DFT results

| compound | symmetry | functional | result |
|---|---|---|---|
| triclinic Ca<sub>9</sub>Y<sub>3</sub>Co<sub>4</sub>O<sub>24</sub> | P1, No. 1 | r²SCAN+U | C11 199 GPa; C12 79.2 GPa; C13 75.8 GPa; C22 195 GPa; C23 82.0 GPa; C33 183 GPa |
| monoclinic Zr<sub>2</sub>Pd<sub>4</sub>Cu<sub>3</sub> | C2/m, No. 12 | r²SCAN | C46 7.7 GPa |
| triclinic Na<sub>2</sub>Ni(CN)<sub>4</sub>·3H<sub>2</sub>O | P-1, No. 2 | r²SCAN+rVV10 | C44 12.5 GPa; C55 4.9 GPa; C66 7.1 GPa; C14 0.2 GPa; C15 0.5 GPa; C16 -0.3 GPa |
| orthorhombic KNb<sub>2</sub>PS<sub>10</sub> | Pca2<sub>1</sub>, No. 29 | r²SCAN+rVV10 | C11 104 GPa; C12 15.4 GPa; C13 11.5 GPa; C22 27.2 GPa; C23 11.2 GPa; C33 31.8 GPa |